First-principles data

| compound | symmetry | method | result |
|---|---|---|---|
| MgO | P63/m | GAM | cell volume 175.2 Å³; number of atoms in the cell 12 |
| Mg2Te3O8 | C2/c | r2SCAN | cell volume 759.7 Å³; number of formula units Z 4; volume per atom 14.61 Å³ |
| Ba2SrIrO6 | Fm-3m | MACE-MPA-0 (machine-learned potential) | cell volume (Z = 4) 651.4 Å³ |
| LiAlTe2 | I-42d | r2SCAN+rVV10 | cell volume 474.6 Å³; number of formula units Z 4; volume per atom 29.66 Å³ |
| C18H10Cl2O2Te2 | P-1 | HSE06+D3 | cell volume 426.1 Å³; number of atoms in the cell 34 |
| ZrPb3 | I4/mmm | PBE | cell volume 218.4 Å³; number of formula units Z 2 |
| Zr2HfC2N | P-3m1 | MS2 | cell volume (Z = 1) 74.50 Å³ |
| Zr6IrSe2 | P-62m | SevenNet-l3i5 (machine-learned potential) | cell volume 182.7 Å³; number of formula units Z 1 |
| LiSr3VO6 | R-3c | PBEsol | cell volume (hexagonal axes) 849.4 Å³; number of atoms in the cell 66 |
| Cs2KMo3F12 | R-3m | r2SCAN+U | cell volume (hexagonal axes) 1012 Å³; number of formula units Z 3 |
| Ba4HF3Cl4 | I-42m | PET-MAD-S 1.6 (machine-learned potential) | cell volume 562.5 Å³; number of formula units Z 2 |
| RuCoPdNiSi8 | Cm | MACE-MPA-0 (machine-learned potential) | cell volume 345.7 Å³; number of atoms in the cell 24 |